First-principles data

Formula; Space group; Method; Result
ScCo2P2; I4/mmm, #139; r2SCAN; "cell volume (10 atoms) 126.7 Å³; volume per atom 12.67 Å³"
TaRu2Ti; Fm-3m, #225; r2SCAN; "unit-cell volume 242.0 Å³; number of atoms in the cell 16"
Ba2CuO2F2; I4/mmm, #139; SevenNet-l3i5 (machine-learned potential); "volume of the conventional unit cell (14 atoms) 231.8 Å³; volume per atom 16.56 Å³"
Al4BNP4; R3m, #160; r2SCAN; "conventional cell volume (hexagonal axes) 497.1 Å³; number of formula units Z 3"